First-principles data

[optB88-vdW] ReWS₂Se₂ (P6̄m2): magnetic moment = 0.28 μB/formula unit
[r2SCAN] Er₂HgSb₂ (P4/nmm) (remark: 4f moments left out): magnetic moment = 0.00 μB/formula unit
[r2SCAN] TbAu2Cd (Fm-3m) (remark: 4f moments left out): magnetic moment = 0.00 μB/formula unit
[r2SCAN+rVV10] LiCaAs (Pnma): magnetic moment = 0.00 μB/formula unit
[PBEsol] Pb₂ZrRuO₆ (P4/mmm) (remark: another spin order may be lower): magnetic moment = 1.79 μB/formula unit
[PBE+D3] manganese metasilicate (P2₁/c) (remark: D3 may have made this false; in its own antiferromagnetic order): magnetic moment = 0.00 μB/formula unit
[r2SCAN+rVV10] Hf₄Ni₁₅Al (P4/mmm) (remark: the magnetic order is undecided): magnetic moment = 0.25 μB/formula unit
[r2SCAN+rVV10] SrPbZnI₆ (P1): magnetic moment = 0.00 μB/formula unit
[r2SCAN] NaTl₂Bi (Fm3̄m): magnetic moment = 0.00 μB/formula unit
[r2SCAN] La₂RhIr₃Si₄ (Ibam): magnetic moment = 0.00 μB/formula unit
[r2SCAN] SrTi₂Bi₂O (P4/mmm): magnetic moment = 0.00 μB/formula unit
[rev-vdW-DF2+SOC] Fe₂NiAl₃ (P4/mmm) (remark: another spin order may be lower): magnetic moment = 0.83 μB/formula unit
[PBEsol+SOC] VFePd₄ (Cmmm) (remark: doubtful): magnetic moment = 0.00 μB/formula unit
[r2SCAN] PtThO (I4₁/amd): magnetic moment = 0.00 μB/formula unit
[PBEsol] Co2PtFe8 (C2/m) (remark: another spin order may be lower): magnetic moment = 24.81 μB/formula unit
[r2SCAN] phosphorus oxynitride (Cc): magnetic moment = 0.00 μB/formula unit
[r2SCAN] γ-LiAlSiO₄: magnetic moment = 0.00 μB/formula unit
[r2SCAN] PdCu₃Be₄ (I4/mmm): magnetic moment = 0.00 μB/formula unit
[PBEsol] Mg₃B₅C (P6̄m2): magnetic moment = 0.00 μB/formula unit
[r2SCAN] Ni₂ZrTe₃ (C2/m): magnetic moment = 0.00 μB/formula unit
[r2SCAN] HfZn₃Ga₃ (R3̄m): magnetic moment = 0.00 μB/formula unit
[r2SCAN] V₃MoCr₂ (P4/mmm): magnetic moment = 0.00 μB/formula unit
[r2SCAN] Li₅Pt₃ (R3̄m): magnetic moment = 0.00 μB/formula unit
[r2SCAN] CsMgH3 (Pnma): magnetic moment = 0.00 μB/formula unit